C16H15 (space group P-1)
functional: r²SCAN+rVV10
Pugh's ratio B/G: 2.70
compressional wave velocity: 3.65 km/s
shear-wave speed c<sub>s</sub>: 1.82 km/s
average acoustic velocity: 2.04 km/s
Debye temperature θ<sub>D</sub>: 296 K
amorphous limit of the lattice thermal conductivity: 0.96 W/(m·K)

Co<sub>71</sub>Ta<sub>18</sub>P<sub>11</sub> glass
functional: r²SCAN
remark: a learned potential made the glass; this method failed its lab check
κ<sub>L</sub>(300 K): 0.64 W/(m·K)

cubic MnIrZnGa (space group F-43m)
functional: r²SCAN
N(E<sub>F</sub>): 0.30 per eV per atom

monoclinic K<sub>5</sub>Re(CN)<sub>6</sub> (space group C2/m)
functional: r²SCAN+rVV10
mass density: 2.83 g cm⁻³
formation energy with respect to competing phases: -72 meV per atom
cohesive energy: 5.39 eV/atom

hexagonal Zr<sub>5</sub>PdBi<sub>3</sub> (space group P6<sub>3</sub>/mcm)
functional: r²SCAN
V<sub>zz</sub>(Pd): 2.02 ×10²¹ V/m²
asymmetry parameter of the electric field gradient at Pd: 0.00
Pd quadrupolar coupling constant C<sub>Q</sub> (absolute value): 32.3 MHz
highest-frequency Pd NQR line: 9.69 MHz
V<sub>zz</sub>(Bi): 8.55 ×10²¹ V/m²
asymmetry parameter of the electric field gradient at Bi: 0.17

BaCu(TeO3)2 (space group C2/c)
functional: r²SCAN
stiffness matrix element C<sub>11</sub>: 51.4 GPa
stiffness matrix element C<sub>12</sub>: 17.9 GPa
stiffness matrix element C<sub>13</sub>: 38.7 GPa
stiffness matrix element C<sub>22</sub>: 71.8 GPa
stiffness matrix element C<sub>23</sub>: 46.7 GPa
stiffness matrix element C<sub>33</sub>: 82.6 GPa

monoclinic Al<sub>2</sub>Se<sub>3</sub> (dialuminum triselenide) (space group Cc)
functional: r²SCAN
remark: signs depend on the cell's orientation
SHG tensor component d<sub>33</sub>: -8.80 pm/V
SHG tensor component d<sub>31</sub>: 5.36 pm/V
SHG tensor component d<sub>32</sub>: 3.78 pm/V
SHG tensor component d<sub>13</sub>: -1.44 pm/V
SHG tensor component d<sub>12</sub>: 0.55 pm/V
SHG tensor component d<sub>11</sub>: 0.43 pm/V

Si<sub>0.9</sub>Ba<sub>0.1</sub>O<sub>0.671</sub>N<sub>0.82</sub> glass
functional: r²SCAN+rVV10
remark: a learned potential made the glass
optical dielectric constant: 3.26
static permittivity ε<sub>s</sub>: 7.53

scheelite-type strontium molybdate(VI) (space group I4<sub>1</sub>/a)
functional: r²SCAN+D3
frequency of the highest optical mode at Γ with LO–TO splitting: 921 cm⁻¹

trigonal Ga<sub>2</sub>Al<sub>4</sub>P<sub>3</sub>As<sub>3</sub> (space group P3m1)
functional: r²SCAN
volume: 21.6 Å3/atom

tetragonal ScPd<sub>6</sub>Sn (space group P4/mmm)
functional: r²SCAN
optical reflectivity R at 450 nm: 62 %
optical reflectivity R at 550 nm: 57 %
optical reflectivity R at 633 nm: 58 %
optical reflectivity R at 650 nm: 59 %

monoclinic hafnium(IV) oxide (space group P2<sub>1</sub>/c), defect pair of N incorporated on the O sublattice and Si incorporated on the Hf sublattice (N<sub>O</sub>–Si<sub>Hf</sub>)
functional: HSE06
remark: N_O–Si_Hf(+4) has rearranged away from the named sites
E(+4/+3) - E<sub>VBM</sub>: 1.03 eV
E<sub>CBM</sub> - E(+4/+3): 4.65 eV

CsScTe2 (space group R-3m), (10-14) surface
functional: r²SCAN
surface IP: 4.19 eV

orthorhombic IrSbSe (space group Pca2<sub>1</sub>)
functional: r²SCAN + spin-orbit coupling
remark: The undoped crystal's own electrons and holes change the coefficient by 10 μV/K or more up to 10¹⁸ per cm³ at 900 K, and the second set's often at heavier doping and lower temperature too. Those values hang on the gap, and on giving electrons and holes the same relaxation time. r2SCAN usually makes a gap too narrow. HSE06 gives these bands a gap of 1.55 eV
intrinsic Seebeck coefficient along the a axis at 600 K: -182 uV/K
intrinsic Seebeck coefficient along the a axis at 900 K: -199 uV/K
intrinsic S<sub>bb</sub>(600 K): -58 uV/K
intrinsic S<sub>bb</sub>(900 K): -123 uV/K
intrinsic c-axis thermopower at 600 K: -77 uV/K
intrinsic c-axis thermopower at 900 K: -142 uV/K

rhombohedral Fe<sub>2</sub>PtNi<sub>3</sub> (space group R-3m)
functional: MACE-MPA-0 (machine-learned potential)
lowest optical phonon frequency at Γ (imaginary shown as negative): 86.94 cm⁻¹

Yb2RhOsO6 (space group C2/m)
functional: r²SCAN
D(E<sub>F</sub>) with spin-orbit interaction: 0.95 per eV per atom

hexagonal AuNiSn (space group P-62m)
functional: PBEsol+DMFT
largest lasting magnetic moment of any d shell in the paramagnetic regime: 0.072 μ_B
maximum instantaneous local moment of a d shell: 0.945 μ_B
m*/m<sub>band</sub>: 1.290

orthorhombic HfPtZn (space group Cmcm)
functional: r²SCAN
Zn–Zn nearest-neighbor distance: 2.62 Å
closest Pt–Zn contact distance: 2.71 Å
closest Hf–Pt contact distance: 2.75 Å

rhombohedral La<sub>8</sub>Sb<sub>3</sub>AsTe<sub>4</sub> (space group R-3m)
functional: r²SCAN+rVV10
ρλ product along the least favorable axis: 27.8 ×10⁻¹⁶ Ω m²

C14H24FeKN8 (space group I4/m)
functional: r²SCAN+rVV10 and HSE06
total (electronic + ionic) dielectric constant: 4.1

orthorhombic Cu<sub>4</sub>GaGe (space group Cmcm)
functional: r²SCAN
optical reflectivity R at 450 nm: 61 %
optical reflectivity R at 550 nm: 74 %
optical reflectivity R at 633 nm: 74 %
optical reflectivity R at 650 nm: 75 %

tetragonal V<sub>2</sub>Mn<sub>2</sub>Ga (space group I4mm)
functional: r²SCAN
V<sub>zz</sub>(Ga): -4.67 ×10²¹ V/m²
asymmetry parameter of the electric field gradient at Ga: 0.00
Ga quadrupolar coupling constant C<sub>Q</sub> (absolute value): 19.3 MHz
highest-frequency Ga NQR line: 9.64 MHz

tetragonal Mn<sub>2</sub>GeTe<sub>2</sub>F<sub>2</sub> (space group P-4m2)
functional: r²SCAN
absolute value of the spin moment μ<sub>S</sub> at the Mn site (SOC included): 4.26 μ_B

monoclinic Li<sub>2</sub>Zn<sub>3</sub>F<sub>8</sub> (space group C2/m)
functional: HSE06
calculated smallest direct band-gap energy E<sub>g</sub>,dir: 7.16 eV

tetragonal FePd<sub>2</sub>Zn (space group P4/mmm), (1 1 0) facet, 5.9 Å film
functional: WC
N(E) within ~0.2 eV of E<sub>F</sub>: 0.624 states/eV per atom
spin polarization near the Fermi level: -59.48 %
maximum spin magnetic moment on a single atom: 3.360 μ_B

rhombohedral Cr<sub>2</sub>(PO<sub>4</sub>)<sub>3</sub> (space group R-3)
functional: r²SCAN+U
V<sub>zz</sub>(P): 1.05 ×10²¹ V/m²
asymmetry parameter of the electric field gradient at P: 0.07

CsMg2Hg2As3 (space group Pmmm)
functional: PBEsol
volume: 26.5 Å3/atom

hexagonal CeAuSb (space group P6<sub>3</sub>/mmc)
functional: r²SCAN+rVV10
ratio of absorption cross-section to particle volume for a small sphere suspended in water at wavelengths of 400 to 700 nm: 12 μm²/μm³
ratio of absorption cross-section to particle volume for a small sphere suspended in water at wavelengths of 700 to 1350 nm: 3.0 μm²/μm³

Hf4NbC4 (space group I4/m)
functional: r²SCAN
Nb quadrupolar coupling constant C<sub>Q</sub> (absolute value): 158 MHz
highest-frequency Nb NQR line: 26.4 MHz
V<sub>zz</sub>(C): -0.93 ×10²¹ V/m²
asymmetry parameter of the electric field gradient at C: 0.17

tetragonal Sc<sub>2</sub>MnRh<sub>5</sub>B<sub>2</sub> (space group P4/mbm), (1 0 0) facet, outermost layer Sc, subsurface Rh and, on the other side, outermost layer B, subsurface Rh
functional: r²SCAN
mean surface excess energy per unit area: 2.31 J/m2
tensile surface stress averaged over both faces and all in-plane directions: 1.1 N/m

tetragonal HfF<sub>4</sub> (hafnium fluoride) (space group P4<sub>2</sub>/m)
functional: r²SCAN
electron DOS effective mass: 2.6 m_e
effective conduction band density of states (300 K): 1e+20 cm⁻³
gap to the next-higher conduction band: 0.22 eV
hole mass: 4.3 m_e
effective hole mass for density of states calculations: 9.0 m_e
hole effective density of states (Nv) at 300 K: 6.8e+20 cm⁻³

tetragonal CuPbSeF (space group P4/nmm)
functional: r²SCAN
remark: without LO-TO splitting
highest-frequency Γ mode without LO–TO splitting: 249 cm⁻¹